Calculated properties

FePt₂ (Cmcm, no. 63) by r²SCAN → D(EF) 0.65 per eV per atom
Ta₂BS (P6₃/mmc, no. 194) by r²SCAN → D(EF) 0.28 per eV per atom
ordered Ta₀.₅Nb₀.₅Ir (P4/mmm, no. 123) by r²SCAN → D(EF) 0.73 per eV per atom
CaPd₄Si₁₂ (Im3̄, no. 204) by r²SCAN → D(EF) 0.46 per eV per atom
La4ZrN5 (I4) by r²SCAN → D(EF) 0.21 per eV per atom
AgAu3Zn2 (Cmmm) by r²SCAN → D(EF) 0.24 per eV per atom
La₄Ce₃YN₈ (R3̄m, no. 166) by r²SCAN → D(EF) 0.53 per eV per atom
Ni₃Au₅ (Cmmm, no. 65) by r²SCAN → D(EF) 0.67 per eV per atom
Ca₂Mg₁₂In₇ (P3̄, no. 147) by r²SCAN → D(EF) 0.34 per eV per atom
CaYSi₄ (I4̄m2, no. 119) by r²SCAN → D(EF) 0.32 per eV per atom
Mg₂Pt₃Ge₂ (R3m, no. 160) by r²SCAN → D(EF) 0.61 per eV per atom
HfPTe (Immm, no. 71) by r²SCAN → D(EF) 0.073 per eV per atom
LaHfCo (P4/nmm, no. 129) by r²SCAN → D(EF) 0.93 per eV per atom
ThCo2P2 (P4/nmm) by r²SCAN → D(EF) 0.29 per eV per atom
Sc₆SnAs₂S₃ (C2/m, no. 12) by r²SCAN → D(EF) 0.37 per eV per atom
Ti2CoPdCu2Al2 (P-4m2) by r²SCAN → D(EF) 0.44 per eV per atom
Fe₅Rh₆Ge (P2/m, no. 10) by r²SCAN → D(EF) 0.31 per eV per atom
Ta4MnCo (I422) by r²SCAN → D(EF) 0.89 per eV per atom
Ba2Hg3Pd7O14 (C2/m) by r²SCAN → D(EF) 0.12 per eV per atom
Fe3Pd12Ga (P4/mmm) by r²SCAN → D(EF) 0.50 per eV per atom
HfNbV4 (F-43m) by r²SCAN → D(EF) 1.47 per eV per atom
Ba₃LaIn₄ (P4/mmm, no. 123) by r²SCAN → D(EF) 0.44 per eV per atom
VW₃Mo₈ (Immm, no. 71) by r²SCAN → D(EF) 0.49 per eV per atom
Ti2FeRh (Fm-3m) by r²SCAN → D(EF) 0.59 per eV per atom